{"compound": "V₂Pd₅", "space_group": "C2/c", "method": "PBEsol", "remark": "another spin order may be lower", "total spin moment [μB per formula unit]": 0.91}
{"compound": "Cs2BaSnTe4", "space_group": "I-42m", "method": "r²SCAN+rVV10", "total magnetization per formula unit [μB]": 0.00}
{"compound": "C₈H₃₂B₆CrO₂", "space_group": "P2₁/c", "method": "optB88-vdW", "remark": "not the ground state; doubtful: the run may have ended in a false, metastable or unconverged electronic or spin state", "net moment [μB/formula unit]": 2.00}
{"compound": "BaGa₃Ge", "space_group": "I4mm", "method": "r2SCAN", "net moment [μB/formula unit]": 0.00}
{"compound": "CaCoNiSn2", "space_group": "I-4m2", "method": "optPBE-vdW", "remark": "another spin order may be lower", "net magnetic moment [μB/formula unit]": 1.00}
{"compound": "CoCrGe2", "space_group": "P21", "method": "vdW-DF2", "remark": "another spin order may be lower", "magnetic moment [μB per formula unit]": 0.96}
{"compound": "L12 PtFe₃", "space_group": "Pm3̄m", "method": "PBE", "magnetic moment per formula unit [μB]": 8.51}
{"compound": "CoRu₃", "space_group": "Pmmn", "method": "r2SCAN", "total magnetic moment [μB per formula unit]": 0.00}